[r2SCAN+U] MnY₃O₆ (Cmc2₁): total magnetic moment = 0.00 μB per formula unit
[r2SCAN+rVV10] NiK₂Br₃Cl (Immm): magnetic moment = 0.00 μB per formula unit
[DFT (r2SCAN)] Al₆Ga₆Tb₄Li (Im3̄m) (remark: 4f moments left out): total magnetic moment = 0.00 μB per formula unit
[DFT (PBEsol)] CrVCaO₄ (Imma) (remark: another spin order may be lower): net magnetic moment = 1.00 μB/formula unit